DFT results

| formula | space group | functional | result |
|---|---|---|---|
| PtTe | R$\bar{3}$m | PBEsol with spin–orbit coupling | Fermi-surface rms of the electron group velocity 0.79 ×10⁶ m/s; ħω_ln 9.3 meV; coupling-weighted RMS phonon energy 12 meV; EPC constant λ × second moment of the phonon energy ⟨ω²⟩ 70 meV²; energy below which phonons contribute 50% of the EPC constant λ 8.6 meV; energy of the highest-frequency phonon mode 23 meV |
| CsCl-type HgLu | Pm$\bar{3}$m | r²SCAN | Fermi-surface rms of the electron group velocity 0.73 ×10⁶ m/s; ħω_ln 7.5 meV; coupling-weighted RMS phonon energy 8.8 meV; EPC constant λ × second moment of the phonon energy ⟨ω²⟩ 33 meV²; energy below which phonons contribute 50% of the EPC constant λ 6.9 meV; energy of the highest-frequency phonon mode 15 meV |
| HoNiGe3 | Cmmm | r²SCAN | Fermi-surface rms of the electron group velocity 0.71 ×10⁶ m/s; ħω_ln 12 meV; coupling-weighted RMS phonon energy 15 meV; EPC constant λ × second moment of the phonon energy ⟨ω²⟩ 100 meV²; energy below which phonons contribute 50% of the EPC constant λ 12 meV; energy of the highest-frequency phonon mode 40 meV |
| B2 YRh | Pm-3m | r²SCAN | Fermi-surface rms of the electron group velocity 0.59 ×10⁶ m/s; density of states at the Fermi level for both spins 0.46 per eV per atom; EPC constant λ 0.10; transport e-ph coupling strength (λ$_{tr}$) 0.11; λ$_{tr}$-weighted median phonon energy 12 meV; energy below which phonons contribute half of the electrical resistivity at 77 K 11 meV |